Computed values

Within ensemble Monte Carlo (on r2SCAN's valleys corrected by HSE06, with an input set by hand), CdSc2S4 in Fd-3m (bands: hse06, direction: fastest, kelvin: 300, field: 100, length: 50, deformation: 3) (remark: with an input chosen by hand) is found to have a transient electron drift velocity averaged over the initial 50 nm at 100 kV/cm of 1.17 10⁷ cm/s and a Monte Carlo electron mobility along the field of 220 cm2/V·s.